Formula & Space group & Method & Remark & Dissociative adsorption barrier of gas-phase H2 (r2SCAN) [eV] \\
\hline
(101)-oriented Y2Ru3Ge5 surface & #72 & the study of a molecule's splitting in DFT (r2SCAN, on a path from the gas that only a learned potential relaxed) & on (101) & 0 \\